r2SCAN run on Ti4InN (100) [Cmcm], Ti4InN-terminated, with Ti4InN beneath finished: tensile surface stress averaged over directions = 1.1 N/m
r2SCAN run on CaPdGa2Al [Imm2] finished: field gradient Vzz (Ca) = 1.91 ×10²¹ V/m², field gradient's asymmetry (Ca) = 0.02, quadrupole coupling size (Ca) = 1.88 MHz, highest NQR line (Ca) = 0.404 MHz, field gradient Vzz (Pd) = 3.52 ×10²¹ V/m², field gradient's asymmetry (Pd) = 0.98
HSE06 run on AuGaS2 [Cc], Ga(i) finished: transition level above valence band (+2/+1) = 0.03 eV, transition level below conduction band (+2/+1) = 2.11 eV, transition level above valence band (+1/-1) = 1.56 eV, transition level below conduction band (+1/-1) = 0.59 eV
PBEsol run on GaBP2 [P3m1], +2.4% biaxial strain in the (10-10) plane finished: energy relative to the unstrained cell = 14.54 meV/atom, mean in-plane stress, positive in tension = 6.158 GPa
r2SCAN with HSE06 band edges run on Ba3(BO3)P [P63/mmc], C(P) finished: transition level below conduction band (+2/+1) = 2.16 eV, transition level above valence band (+1/0) = 0.73 eV, transition level below conduction band (+1/0) = 1.54 eV, transition level above valence band (0/-1) = 1.40 eV, transition level below conduction band (0/-1) = 0.87 eV
r2SCAN run on Nb4InSiC2 [P-6m2], neutral Si-on-In antisite, 32-atom cell, from the pure elements finished: formation energy = 0.38 eV
r2SCAN+rVV10 run on amorphous Si85Al9B6 oxynitride with 62% N (remark: a learned potential made the glass) finished: density = 2.827 g/cm³, Young's modulus = 179.838 GPa, mean coordination of the cations = 3.951, mean bond length = 1.704 Å, formation energy = -1.695 eV/atom
vdW-DF run on NaCaSb [F-43m] (remark: doubtful: it includes the strain energy of another functional's geometry) finished: formation energy = -0.87 eV/atom
HSE06 run on Ni2B [I4/mcm], P = 1.5 GPa (remark: without LO-TO splitting) finished: highest zone-center phonon frequency = 465 cm-1
HSE06 run on GaN, vacancy-mediated Ti diffusion on the Ga sublattice, -2 charge state finished: migration barrier (within the (0 0 1) plane) = 2.36 eV, top of the highest hop in which the guest moves = 1.41 eV
r2SCAN+rVV10 with HSE06 band edges run on ordered Mg0.5Zn0.5Se [I-42d], Vac(Zn) (remark: further charges may be stable) finished: unpaired electrons (charge +2) = 0.00, unpaired electrons (charge -1) = 1, unpaired electrons (charge -2) = 0.00
MACE-MPA-0 (machine-learned potential) run on SrIrRhSe6 [P312] finished: bulk modulus = 56 GPa
r2SCAN with HSE06's shift run on amorphous 44.5In2O3·23.5Ga2O3·20.2SnO2·11.8HfO2 (remark: a learned potential made the glass) finished: refractive index at 633 nm = 2.057
r2SCAN run on Ce2FeO5 [Pnma] finished: volume = 14.3 Å³/atom
r2SCAN run on amorphous Co40Fe40Y20 (remark: a learned potential made the glass) finished: density = 6.91 g/cm³
PBEsol+DMFT run on ordered Hf0.5Ti0.5Al [P4/mmm] finished: largest lasting moment of a d shell in the paramagnet = 0.300 μB, largest instantaneous moment of a d shell = 1.642 μB, mass enhancement of the quasiparticles = 1.184